When BiBa7Sb2O2 (I4/mmm) is calculated with r2SCAN+rVV10, the unscreened free-electron (Drude) plasma energy is 1.84 eV, the minimum unscreened ħω_p over polarizations is 1.23 eV, the lowest plasmon energy is 1.02 eV, the width of the transparency window above the plasmon is 0.00 eV, the solar-weighted absorptance of an optically thick sample is 71 % and the luminous transmittance of a 10 nm thick film is 51 %.
When MgAgZn3 (P21/m) is calculated with r2SCAN meta-GGA, the unscreened free-electron (Drude) plasma energy is 6.29 eV, the minimum unscreened ħω_p over polarizations is 5.35 eV, the lowest plasmon energy is 10.98 eV, the localized surface plasmon resonance quality factor −ε1/ε2 at 633 nm is 0.69, the solar-weighted absorptance of an optically thick sample is 24 % and the luminous transmittance of a 10 nm thick film is 15 %.
When Zn3Au4MgY2 (P-4m2) is calculated with r2SCAN meta-GGA, the unscreened free-electron (Drude) plasma energy is 5.53 eV, the minimum unscreened ħω_p over polarizations is 4.44 eV, the lowest plasmon energy is 10.20 eV, the localized surface plasmon resonance quality factor −ε1/ε2 at 633 nm is 1.4, the solar-weighted absorptance of an optically thick sample is 27 % and the luminous transmittance of a 10 nm thick film is 45 %.
We ran r2SCAN+rVV10 on AuSb2As2 (C2/m) and found that its unscreened free-electron (Drude) plasma energy is 6.54 eV, its minimum unscreened ħω_p over polarizations is 3.21 eV, its lowest plasmon energy is 16.86 eV, its localized surface plasmon resonance quality factor −ε1/ε2 at 633 nm is 0.58, its solar-weighted absorptance of an optically thick sample is 24 % and its luminous transmittance of a 10 nm thick film is 13 %.
When Ba4Ge2Bi5 (P2/m) is calculated with r2SCAN+rVV10, the unscreened free-electron (Drude) plasma energy is 3.29 eV, the minimum unscreened ħω_p over polarizations is 2.31 eV, the lowest plasmon energy is 10.53 eV, the solar-weighted absorptance of an optically thick sample is 50 %, the luminous transmittance of a 10 nm thick film is 32 % and the hyperbolic bandwidth is 0.00 eV.
We ran r2SCAN meta-GGA on La3WC3 (Cmcm) and found that its unscreened free-electron (Drude) plasma energy is 2.30 eV, its minimum unscreened ħω_p over polarizations is 1.33 eV, its lowest plasmon energy is 11.99 eV, its solar-weighted absorptance of an optically thick sample is 58 %, its luminous transmittance of a 10 nm thick film is 34 % and its hyperbolic bandwidth is 0.24 eV.
We ran r2SCAN meta-GGA on RhNbAs (Pnma) and found that its unscreened free-electron (Drude) plasma energy is 2.82 eV, its minimum unscreened ħω_p over polarizations is 2.74 eV, its lowest plasmon energy is 22.05 eV, its solar-weighted absorptance of an optically thick sample is 46 %, its luminous transmittance of a 10 nm thick film is 19 % and its hyperbolic bandwidth is 0.00 eV.
We ran r2SCAN meta-GGA on CuLa2Si3 (Fmmm) and found that its unscreened free-electron (Drude) plasma energy is 2.60 eV, its minimum unscreened ħω_p over polarizations is 2.47 eV, its lowest plasmon energy is 14.10 eV, its solar-weighted absorptance of an optically thick sample is 51 %, its luminous transmittance of a 10 nm thick film is 29 % and its hyperbolic bandwidth is 0.00 eV.
We ran r2SCAN meta-GGA on ZrNi6Zn5 (P2/m) and found that its unscreened free-electron (Drude) plasma energy is 3.60 eV, its minimum unscreened ħω_p over polarizations is 2.53 eV, its lowest plasmon energy is 14.05 eV, its localized surface plasmon resonance quality factor −ε1/ε2 at 633 nm is 0.05, its solar-weighted absorptance of an optically thick sample is 41 % and its luminous transmittance of a 10 nm thick film is 22 %.
We ran r2SCAN meta-GGA on Ga2CaSr2Ge2 (Immm) and found that its unscreened free-electron (Drude) plasma energy is 2.51 eV, its minimum unscreened ħω_p over polarizations is 1.05 eV, its lowest plasmon energy is 12.37 eV, its interband transition threshold is 0.40 eV, its solar-weighted absorptance of an optically thick sample is 58 % and its luminous transmittance of a 10 nm thick film is 27 %.
When Sc4HfRh5 (P4/mmm) is calculated with r2SCAN meta-GGA, the unscreened free-electron (Drude) plasma energy is 4.49 eV, the minimum unscreened ħω_p over polarizations is 4.33 eV, the lowest plasmon energy is 11.56 eV, the localized surface plasmon resonance quality factor −ε1/ε2 at 633 nm is 0.40, the solar-weighted absorptance of an optically thick sample is 43 % and the luminous transmittance of a 10 nm thick film is 45 %.
When LaScNi2P2 (P-3m1) is calculated with r2SCAN meta-GGA, the unscreened free-electron (Drude) plasma energy is 3.20 eV, the minimum unscreened ħω_p over polarizations is 2.32 eV, the lowest plasmon energy is 15.63 eV, the solar-weighted absorptance of an optically thick sample is 53 %, the luminous transmittance of a 10 nm thick film is 34 % and the hyperbolic bandwidth is 0.00 eV.
When Ag2Zn2Ga (P4/mbm) is calculated with r2SCAN meta-GGA, the unscreened free-electron (Drude) plasma energy is 6.87 eV, the minimum unscreened ħω_p over polarizations is 6.56 eV, the lowest plasmon energy is 10.47 eV, the localized surface plasmon resonance quality factor −ε1/ε2 at 633 nm is 1.7, the solar-weighted absorptance of an optically thick sample is 17 % and the luminous transmittance of a 10 nm thick film is 17 %.
When Sr3AuSn3Bi2 (P-62m) is calculated with r2SCAN+rVV10, the unscreened free-electron (Drude) plasma energy is 4.18 eV, the minimum unscreened ħω_p over polarizations is 3.65 eV, the lowest plasmon energy is 11.00 eV, the solar-weighted absorptance of an optically thick sample is 43 %, the luminous transmittance of a 10 nm thick film is 24 % and the hyperbolic bandwidth is 0.00 eV.
When InPd14Mg (P4/mmm) is calculated with r2SCAN meta-GGA, the unscreened free-electron (Drude) plasma energy is 4.74 eV, the minimum unscreened ħω_p over polarizations is 4.20 eV, the localized surface plasmon resonance quality factor −ε1/ε2 at 633 nm is 0.68, the solar-weighted absorptance of an optically thick sample is 29 %, the luminous transmittance of a 10 nm thick film is 25 % and the hyperbolic bandwidth is 0.00 eV.
When MgPd6Au5 (Cmmm) is calculated with r2SCAN meta-GGA, the unscreened free-electron (Drude) plasma energy is 5.30 eV, the minimum unscreened ħω_p over polarizations is 5.23 eV, the localized surface plasmon resonance quality factor −ε1/ε2 at 633 nm is 0.53, the solar-weighted absorptance of an optically thick sample is 36 %, the luminous transmittance of a 10 nm thick film is 28 % and the hyperbolic bandwidth is 0.00 eV.
We ran r2SCAN+rVV10 on InY8Se4 (I4/m) and found that its unscreened free-electron (Drude) plasma energy is 1.92 eV, its minimum unscreened ħω_p over polarizations is 1.83 eV, its lowest plasmon energy is 14.32 eV, its solar-weighted absorptance of an optically thick sample is 52 %, its luminous transmittance of a 10 nm thick film is 41 % and its hyperbolic bandwidth is 0.00 eV.
When La5AlS4 (I4/m) is calculated with r2SCAN+rVV10, the unscreened free-electron (Drude) plasma energy is 2.99 eV, the minimum unscreened ħω_p over polarizations is 2.70 eV, the lowest plasmon energy is 11.86 eV, the localized surface plasmon resonance quality factor −ε1/ε2 at 633 nm is 0.12, the solar-weighted absorptance of an optically thick sample is 53 % and the luminous transmittance of a 10 nm thick film is 54 %.
When In3Ag2Ba2 (C2/m) is calculated with r2SCAN meta-GGA, the unscreened free-electron (Drude) plasma energy is 3.87 eV, the minimum unscreened ħω_p over polarizations is 3.09 eV, the lowest plasmon energy is 9.14 eV, the localized surface plasmon resonance quality factor −ε1/ε2 at 633 nm is 0.37, the solar-weighted absorptance of an optically thick sample is 40 % and the luminous transmittance of a 10 nm thick film is 31 %.
When HfZr2Se4 (C2/m) is calculated with r2SCAN meta-GGA, the unscreened free-electron (Drude) plasma energy is 2.03 eV, the minimum unscreened ħω_p over polarizations is 1.24 eV, the lowest plasmon energy is 2.02 eV, the width of the transparency window above the plasmon is 0.00 eV, the solar-weighted absorptance of an optically thick sample is 58 % and the luminous transmittance of a 10 nm thick film is 61 %.
When RuCrO4 (Cmmm) is calculated with r2SCAN+U, the unscreened free-electron (Drude) plasma energy is 2.61 eV, the minimum unscreened ħω_p over polarizations is 2.36 eV, the lowest plasmon energy is 11.39 eV, the solar-weighted absorptance of an optically thick sample is 69 %, the luminous transmittance of a 10 nm thick film is 62 % and the hyperbolic bandwidth is 0.00 eV.
When Bi2PtBa (Cmcm) is calculated with r2SCAN+rVV10, the unscreened free-electron (Drude) plasma energy is 3.63 eV, the minimum unscreened ħω_p over polarizations is 2.31 eV, the lowest plasmon energy is 10.75 eV, the localized surface plasmon resonance quality factor −ε1/ε2 at 633 nm is 0.01, the solar-weighted absorptance of an optically thick sample is 46 % and the luminous transmittance of a 10 nm thick film is 33 %.
We ran r2SCAN+rVV10 on La2CaBaTe4 (P2/m) and found that its unscreened free-electron (Drude) plasma energy is 3.45 eV, its minimum unscreened ħω_p over polarizations is 3.12 eV, its lowest plasmon energy is 12.45 eV, its solar-weighted absorptance of an optically thick sample is 68 %, its luminous transmittance of a 10 nm thick film is 84 % and its hyperbolic bandwidth is 0.00 eV.
When In8AuY2 (P4/mmm) is calculated with r2SCAN meta-GGA, the unscreened free-electron (Drude) plasma energy is 4.78 eV, the minimum unscreened ħω_p over polarizations is 3.74 eV, the lowest plasmon energy is 11.89 eV, the localized surface plasmon resonance quality factor −ε1/ε2 at 633 nm is 0.56, the solar-weighted absorptance of an optically thick sample is 29 % and the luminous transmittance of a 10 nm thick film is 17 %.